Computed values

DFT-r2SCAN run on ZnIrNiCa2 (space group Imm2, #44) finished: average Bader volume of Ca = 13.9 Å3, average Bader volume of Ni = 20.4 Å3, average Bader volume of Ir = 29.8 Å3, average Bader volume of Zn = 19.3 Å3